Simulation summary

Compound, Symmetry, Method, Result, expt.
Li2HgPb5, No. 63, r2SCAN, energy above hull (E_hull) 39 meV/atom; cohesive energy per atom 2.35 eV atom⁻¹; DOS(EF) 0.39 per eV per atom; bare electronic specific heat coefficient γ 7.44 mJ/(mol K²); density ρ 9.85 g cm⁻³; formation energy per atom including spin-orbit coupling -0.151 eV atom⁻¹, -
Pd, No. 166, PBEsol+DMFT, Sommerfeld coefficient 8.053 mJ/(mol K²), Pd (Fm-3m): Sommerfeld coefficient = 9.4 mJ/(mol K²)
Ca3Ni4Si4, I-43m, r2SCAN, energy above hull (E_hull) 8 meV/atom; cohesive energy per atom 4.57 eV atom⁻¹; DOS(EF) 0.60 per eV per atom; bare electronic specific heat coefficient γ 15.5 mJ/(mol K²); density ρ 4.25 g cm⁻³, -
ScPt6Sb, No. 123, r2SCAN, energy above hull (E_hull) 60 meV/atom; cohesive energy per atom 5.74 eV atom⁻¹; DOS(EF) 0.40 per eV per atom; bare electronic specific heat coefficient γ 7.52 mJ/(mol K²); density ρ 17.16 g cm⁻³; formation energy per atom including spin-orbit coupling -0.618 eV atom⁻¹, -
α-cristobalite-like CO2, P41212, PBEsol, average linear CTE at 300 K 5.807 10⁻⁶/K; Grüneisen constant γ at 300 K 0.888; Cp at 300 K 35.13 J/(mol K); standard entropy at 298.15 K 23.640 J/(mol K), -
CoPt3Ni2Ti3, Imm2, PBEsol+DMFT, Sommerfeld coefficient 32.022 mJ/(mol K²), -
ScZn2Al, No. 123, r2SCAN, energy above hull (E_hull) 52 meV/atom; cohesive energy per atom 2.99 eV atom⁻¹; DOS(EF) 0.58 per eV per atom; bare electronic specific heat coefficient γ 5.48 mJ/(mol K²); density ρ 5.08 g cm⁻³, -
Ca3AgZn3, No. 12, r2SCAN, energy above hull (E_hull) 31 meV/atom; cohesive energy per atom 2.20 eV atom⁻¹; DOS(EF) 0.67 per eV per atom; bare electronic specific heat coefficient γ 10.99 mJ/(mol K²); density ρ 4.13 g cm⁻³, -
Y3CuGe2, No. 62, r2SCAN, energy above hull (E_hull) 11 meV/atom; cohesive energy per atom 4.83 eV atom⁻¹; DOS(EF) 0.54 per eV per atom; bare electronic specific heat coefficient γ 7.62 mJ/(mol K²); density ρ 5.77 g cm⁻³, -
Co3TeO8, No. 166, r2SCAN+U, energy above hull (E_hull) 140 meV/atom; DOS(EF) 0.05 per eV per atom; bare electronic specific heat coefficient γ 1.3 mJ/(mol K²); density ρ 5.41 g cm⁻³; formation energy per atom including spin-orbit coupling -0.994 eV atom⁻¹, -
Pd3Tl2SeS, No. 160, PBEsol+DMFT, Sommerfeld coefficient 8.302 mJ/(mol K²), -
BaLaIn, No. 129, r2SCAN, energy above hull (E_hull) 39 meV/atom; cohesive energy per atom 3.23 eV atom⁻¹; DOS(EF) 0.80 per eV per atom; bare electronic specific heat coefficient γ 5.64 mJ/(mol K²); density ρ 5.28 g cm⁻³, -